DFT results

crystal	space group	case	method	remark	result
diamond (carbon)	-	Bi_C	r²SCAN with HSE06 band edges	-	luminescence band width at 300 K for capture of a hole by the defect with charge 0 0.39 eV
Ti3W(PO4)6	R3	C_O, site 9b at 0.18 0.72 0.83, in the growth that favours it most	r²SCAN with HSE06 band edges	further charges may be stable	formation energy at the VBM for charge state +1 3.02 eV; formation energy at the VBM for charge state 0 5.88 eV; formation energy at the VBM for charge state -1 9.33 eV
CaLaMg	P4/nmm	-	DFT-r2SCAN	-	magnetic moment 0.06 μB per atom
SrBAsO5 (strontium boroarsenate)	P31	-	DFT-r2SCAN	-	clamped-ion permittivity ε_∞ computed with the r2SCAN functional 2.91
W3B2	I41/amd	-	DFT-r2SCAN	-	E_f -0.28 eV per atom
TiFe3Co4	Pmmm	-	DFT-r2SCAN	-	electric field gradient V_zz at Ti -0.35 ×10²¹ V/m²; titanium electric field gradient (EFG) asymmetry parameter 0.64; size of the Ti NMR quadrupolar coupling C_Q 2.10 MHz; position of the highest-frequency peak in the titanium NQR spectrum 0.430 MHz
Ca2Rh3ZnAs4	P-4m2	-	DFT-r2SCAN	-	average partial charge on calcium by Bader partitioning 1.43 e; average partial charge on rhodium by Bader partitioning -0.54 e; average partial charge on zinc by Bader partitioning 0.44 e; average partial charge on arsenic by Bader partitioning -0.42 e
Ba2Hf3S8	C2/m	-	r²SCAN+rVV10	-	rms atomic displacement of barium per Cartesian direction at 298 K 0.114 Å; rms atomic displacement of hafnium per Cartesian direction at 298 K 0.101 Å; rms atomic displacement of sulfur per Cartesian direction at 298 K 0.111 Å